First-principles data

Within r2SCAN, PtNi3 [Pmmm] is found to have an Im ε_inter at ħω = 3 eV of 11 and an Im ε_inter at ħω = 5 eV of 4.9. AlTi5Sb2 [I4/mcm] was studied in r2SCAN, where its Im ε_inter at ħω = 0.5 eV equals 65, its Im ε_inter at ħω = 0.75 eV equals 46, its Im ε_inter at ħω = 1 eV equals 33, its Im ε_inter at ħω = 1.25 eV equals 27, its Im ε_inter at ħω = 1.5 eV equals 22 and its Im ε_inter at ħω = 2 eV equals 15. Within r2SCAN, SnCdNa2 [P6_3/mmc] is found to have an Im ε_inter at ħω = 3 eV of 17 and an Im ε_inter at ħω = 5 eV of 4.7. Within r2SCAN, SrRh6Ge3Si [P-6m2] is found to have an Im ε_inter at ħω = 0.5 eV of 38, an Im ε_inter at ħω = 0.75 eV of 44, an Im ε_inter at ħω = 1 eV of 39, an Im ε_inter at ħω = 1.25 eV of 27, an Im ε_inter at ħω = 1.5 eV of 27 and an Im ε_inter at ħω = 2 eV of 22. Within r²SCAN+rVV10, NiY4Te2Se [P2/m] is found to have an Im ε_inter at ħω = 3 eV of 8.1 and an Im ε_inter at ħω = 5 eV of 9.6. SnAu5Mg6 [Immm] was studied in r2SCAN, where its Im ε_inter at ħω = 0.5 eV equals 160, its Im ε_inter at ħω = 0.75 eV equals 85, its Im ε_inter at ħω = 1 eV equals 62, its Im ε_inter at ħω = 1.25 eV equals 40, its Im ε_inter at ħω = 1.5 eV equals 28 and its Im ε_inter at ħω = 2 eV equals 11. Within r2SCAN, TiWRh6 [P4/mmm] is found to have an Im ε_inter at ħω = 3 eV of 32 and an Im ε_inter at ħω = 5 eV of 7.8. ZnRu3Ta2 [P4/mmm] was studied in r2SCAN, where its Im ε_inter at ħω = 0.5 eV equals 31, its Im ε_inter at ħω = 0.75 eV equals 23, its Im ε_inter at ħω = 1 eV equals 21, its Im ε_inter at ħω = 1.25 eV equals 21, its Im ε_inter at ħω = 1.5 eV equals 25 and its Im ε_inter at ħω = 2 eV equals 31. Within r2SCAN, TaTiGeC [P6_3mc] is found to have an Im ε_inter at ħω = 0.5 eV of 37, an Im ε_inter at ħω = 0.75 eV of 30, an Im ε_inter at ħω = 1 eV of 33, an Im ε_inter at ħω = 1.25 eV of 31, an Im ε_inter at ħω = 1.5 eV of 20 and an Im ε_inter at ħω = 2 eV of 16. Within r2SCAN, CuMgY2 [Cmcm] is found to have an Im ε_inter at ħω = 3 eV of 9.7 and an Im ε_inter at ħω = 5 eV of 5.4. Within r2SCAN, ditungsten nitride [P6_3/mmc] is found to have an Im ε_inter at ħω = 3 eV of 12 and an Im ε_inter at ħω = 5 eV of 17. Within r2SCAN, RuNb5Ta2 [Pbam] is found to have an Im ε_inter at ħω = 3 eV of 19 and an Im ε_inter at ħω = 5 eV of 18. Ga2YSb [P4/mmm] was studied in r2SCAN, where its Im ε_inter at ħω = 0.5 eV equals 112, its Im ε_inter at ħω = 0.75 eV equals 91, its Im ε_inter at ħω = 1 eV equals 60, its Im ε_inter at ħω = 1.25 eV equals 44, its Im ε_inter at ħω = 1.5 eV equals 41 and its Im ε_inter at ħω = 2 eV equals 30. In2AgMg9 [P4/mmm] was studied in r2SCAN, where its Im ε_inter at ħω = 3 eV equals 5.6 and its Im ε_inter at ħω = 5 eV equals 1.0. Within r2SCAN, Sr3Cu3Zn8 [Immm] is found to have an Im ε_inter at ħω = 3 eV of 7.4 and an Im ε_inter at ħω = 5 eV of 3.9. Within r2SCAN, CdAuYb [Pnma] is found to have an Im ε_inter at ħω = 0.5 eV of 95, an Im ε_inter at ħω = 0.75 eV of 70, an Im ε_inter at ħω = 1 eV of 41, an Im ε_inter at ħω = 1.25 eV of 34, an Im ε_inter at ħω = 1.5 eV of 23 and an Im ε_inter at ħω = 2 eV of 14.